Simulation summary

RbAu5 (P6/mmm) by r2SCAN meta-GGA -> reflectivity for light of wavelength 450 nm 47 %, reflectivity for light of wavelength 550 nm 55 %, reflectivity for light of wavelength 633 nm 47 %, reflectivity for light of wavelength 650 nm 45 %
La2IrBr (R-3m) by r2SCAN+rVV10 -> reflectivity for light of wavelength 450 nm 34 %, reflectivity for light of wavelength 550 nm 22 %, reflectivity for light of wavelength 633 nm 31 %, reflectivity for light of wavelength 650 nm 34 %
HfCuGa (P63/mmc) by r2SCAN meta-GGA -> reflectivity for light of wavelength 450 nm 38 %, reflectivity for light of wavelength 550 nm 43 %, reflectivity for light of wavelength 633 nm 50 %, reflectivity for light of wavelength 650 nm 51 %
Ni2Pd4As3 (Amm2) by r2SCAN meta-GGA -> reflectivity for light of wavelength 450 nm 48 %, reflectivity for light of wavelength 550 nm 51 %, reflectivity for light of wavelength 633 nm 55 %, reflectivity for light of wavelength 650 nm 56 %
Pd3SnSb (Cm) by r2SCAN meta-GGA -> reflectivity for light of wavelength 450 nm 52 %, reflectivity for light of wavelength 550 nm 54 %, reflectivity for light of wavelength 633 nm 58 %, reflectivity for light of wavelength 650 nm 59 %
HfZrCoRh (F-43m) by r2SCAN meta-GGA -> reflectivity for light of wavelength 450 nm 42 %, reflectivity for light of wavelength 550 nm 47 %, reflectivity for light of wavelength 633 nm 51 %, reflectivity for light of wavelength 650 nm 50 %
Ta5GaGe2 (I4/mcm) by r2SCAN meta-GGA -> reflectivity for light of wavelength 450 nm 48 %, reflectivity for light of wavelength 550 nm 52 %, reflectivity for light of wavelength 633 nm 52 %, reflectivity for light of wavelength 650 nm 52 %
LaPdAg2 (Cmcm) by r2SCAN meta-GGA -> reflectivity for light of wavelength 450 nm 44 %, reflectivity for light of wavelength 550 nm 48 %, reflectivity for light of wavelength 633 nm 56 %, reflectivity for light of wavelength 650 nm 57 %
Sc5ZrRu4 (P4/mmm) by r2SCAN meta-GGA -> reflectivity for light of wavelength 450 nm 41 %, reflectivity for light of wavelength 550 nm 45 %, reflectivity for light of wavelength 633 nm 42 %, reflectivity for light of wavelength 650 nm 42 %
Cu3Zn5 (Cmmm) by r2SCAN meta-GGA -> reflectivity for light of wavelength 450 nm 59 %, reflectivity for light of wavelength 550 nm 52 %, reflectivity for light of wavelength 633 nm 40 %, reflectivity for light of wavelength 650 nm 56 %
Sr3Pd2Al9 (Immm) by r2SCAN meta-GGA -> reflectivity for light of wavelength 450 nm 55 %, reflectivity for light of wavelength 550 nm 56 %, reflectivity for light of wavelength 633 nm 58 %, reflectivity for light of wavelength 650 nm 58 %
Zr6AlP2 (P-62m) by r2SCAN meta-GGA -> reflectivity for light of wavelength 450 nm 43 %, reflectivity for light of wavelength 550 nm 57 %, reflectivity for light of wavelength 633 nm 63 %, reflectivity for light of wavelength 650 nm 63 %
TiVAl (P63/mmc) by r2SCAN meta-GGA -> reflectivity for light of wavelength 450 nm 54 %, reflectivity for light of wavelength 550 nm 59 %, reflectivity for light of wavelength 633 nm 56 %, reflectivity for light of wavelength 650 nm 55 %
Lu4PdGa12 (Im-3m) by r2SCAN meta-GGA -> reflectivity for light of wavelength 450 nm 65 %, reflectivity for light of wavelength 550 nm 61 %, reflectivity for light of wavelength 633 nm 63 %, reflectivity for light of wavelength 650 nm 64 %
TiV5Sn2 (P-4m2) by r2SCAN meta-GGA -> reflectivity for light of wavelength 450 nm 51 %, reflectivity for light of wavelength 550 nm 55 %, reflectivity for light of wavelength 633 nm 54 %, reflectivity for light of wavelength 650 nm 54 %
La2Rh3PdGe4 (P-4m2) by r2SCAN meta-GGA -> reflectivity for light of wavelength 450 nm 42 %, reflectivity for light of wavelength 550 nm 42 %, reflectivity for light of wavelength 633 nm 50 %, reflectivity for light of wavelength 650 nm 53 %